Computed values

ZrThGe$_2$O$_8$ in I$\bar{4}$m2
functional: r²SCAN
m$_e$* in the ab plane: 0.58 m₀
m$_e$*[001]: 0.54 m₀

Ag2Nb4O11 in Cc
functional: r²SCAN
electron effective mass along a direction 9° from [10$\bar{1}$]: 1.1 m₀
m$_e$* along b: 3.1 m₀
electron effective mass along a direction 18° from [101]: 3.4 m₀